{"compound": "amorphous Ge25Si7Te68", "method": "HSE06", "remark": "a learned potential made the glass", "calculated band gap excluding tail states [eV]": 1.329}
{"compound": "a-GeSbSeS (atomic ratio Ge:Sb:Se:S = 30:13:44.5:12.5)", "method": "HSE06", "remark": "a learned potential made the glass", "calculated band gap excluding tail states [eV]": 1.980}
{"compound": "amorphous As44Ge11Te45", "method": "HSE06", "remark": "a learned potential made the glass", "calculated band gap excluding tail states [eV]": 1.423}
{"compound": "a-Ge₂Te₃", "method": "HSE06", "remark": "a learned potential made the glass", "calculated band gap excluding tail states [eV]": 1.17}
{"compound": "amorphous Sb21Ga6Te73", "method": "HSE06", "remark": "a learned potential made the glass", "calculated band gap excluding tail states [eV]": 1.202}
{"compound": "a-SiSe (atomic ratio Si:Se = 18:82)", "method": "r²SCAN+D3", "remark": "a learned potential made the glass", "calculated band gap excluding tail states [eV]": 1.899}